Computed values

NbIrCuIn in F-43m by r2SCAN => mean Bader basin volume (Nb) 13.8 Å³, mean Bader basin volume (Ir) 21.8 Å³, mean Bader basin volume (Cu) 12.9 Å³, mean Bader basin volume (In) 15.4 Å³
Sc2Zr2SbAs in I4mm by r2SCAN => mean Bader basin volume (Sc) 12.8 Å³, mean Bader basin volume (Zr) 18.9 Å³, mean Bader basin volume (Sb) 35.2 Å³, mean Bader basin volume (As) 30.2 Å³
HfZrNbPd in P4mm by r2SCAN => mean Bader basin volume (Hf) 16.2 Å³, mean Bader basin volume (Zr) 16.0 Å³, mean Bader basin volume (Nb) 21.4 Å³, mean Bader basin volume (Pd) 22.8 Å³
Sc5MgRu6 in Immm by r2SCAN => mean Bader basin volume (Sc) 9.9 Å³, mean Bader basin volume (Mg) 5.2 Å³, mean Bader basin volume (Ru) 23.0 Å³